DFT results

crystal  space group  functional  result
tetragonal SrMg4Cu2  P42/mnm, no. 136  DFT-r2SCAN  principal EFG component Vzz at the Sr site -0.97 ×10²¹ V/m²; Sr quadrupolar asymmetry parameter ηQ 0.41; size of the Sr NMR quadrupolar coupling CQ 7.16 MHz; maximum strontium nuclear quadrupole resonance (NQR) frequency 1.18 MHz; principal EFG component Vzz at the Mg site 0.79 ×10²¹ V/m²; Mg quadrupolar asymmetry parameter ηQ 0.84
monoclinic C8H13F2N3O3S  P21, no. 4  r²SCAN+rVV10  volume per atom 8.6 Å^3/atom